Simulation summary

a-SiB0.065N0.234 (2.387 g/cm3) | r2SCAN+rVV10 (remark: a learned potential made the glass; this method failed its lab check; its conductivities tend to be low) | Allen-Feldman thermal conductivity at 600 K 0.848 W/(m·K)